Computed values

| Formula | Space group | Case | Method | Remark | Result |
|---|---|---|---|---|---|
| Na₂CoGa₂O₆ | #12 | - | r2SCAN+U | - | avg. Bader vol. (Na) 8.1 Å^3; avg. Bader vol. (Co) 6.8 Å^3; avg. Bader vol. (Ga) 7.1 Å^3; avg. Bader vol. (O) 13.6 Å^3 |
| Bi substituting for Si at the C49-TiSi₂(131)/Si(111) interface | - | 0.65×10¹⁴ per cm² | r²SCAN | an idealized interface; this method failed its lab check | n-SBH shift relative to the undoped interface -0.07 eV |
| ordered Hf₀.₅Zr₀.₅O₂ | #7 | (F_O–Al_Zr) defect complex, an ordered alloy | PBE0 | - | complex binding energy for (Al_Zr–F_O)⁺ formed from Al_Zr⁰ + F_O⁺ (positive means attraction) 0.19 eV; complex binding energy for (Al_Zr–F_O)⁰ formed from Al_Zr⁻ + F_O⁺ (positive means attraction) 0.56 eV; complex binding energy for (Al_Zr–F_O)⁻ formed from Al_Zr⁻ + F_O⁰ (positive means attraction) 0.42 eV |
| CrPdAl2 | P4/mmm | - | r²SCAN | - | abs. cross section per particle volume (small sphere in water, 400–700 nm) 14 μm²/μm³; abs. cross section per particle volume (small sphere in water, 700–1350 nm) 6.0 μm²/μm³ |